With r2SCAN+U, we obtain for Ni3PtO6 (R3) a shear modulus of 82.1 GPa, a Young's modulus of 216 GPa, a Poisson ratio of 0.32, a density of 7.84 g/cm³, a hydrostatic bulk modulus of 194 GPa and a universal anisotropy index of 0.05.
With r²SCAN, we obtain for CaCoIn6 (P4/mmm) a shear modulus of 22.9 GPa, a Young's modulus of 60.0 GPa, a Poisson ratio of 0.31, a density of 6.74 g/cm³, a hydrostatic bulk modulus of 53.0 GPa and a universal anisotropy index of 0.35.
Calculations on Ga3AsTeSe2 (Cm) with r2SCAN+rVV10 yield a shear modulus of 27.8 GPa, a Young's modulus of 69.3 GPa, a Poisson ratio of 0.24, a density of 5.31 g/cm³, a hydrostatic bulk modulus of 43.8 GPa and a universal anisotropy index of 1.1.
With r²SCAN, we obtain for MgAu5 (P-62m) a shear modulus of 27 GPa and a Young's modulus of 76 GPa.
Calculations on Cu2Ge2As3P (C2) with r²SCAN yield a shear modulus of 21.6 GPa, a Young's modulus of 59.4 GPa, a Poisson ratio of 0.38, a density of 5.34 g/cm³, a hydrostatic bulk modulus of 79.0 GPa and a universal anisotropy index of 1.7.
Calculations on AgNbO3 (R3c) with r²SCAN yield a shear modulus of 35 GPa and a Young's modulus of 97 GPa.
With r²SCAN, we obtain for Ti2Ni2RhIrAl2 (P-4m2) a shear modulus of 80.1 GPa, a Young's modulus of 212 GPa, a Poisson ratio of 0.32, a density of 8.66 g/cm³, a hydrostatic bulk modulus of 200 GPa and a universal anisotropy index of 1.5.
With r2SCAN+rVV10, we obtain for Ta11W5 (Pm) a shear modulus of 67 GPa and a Young's modulus of 184 GPa.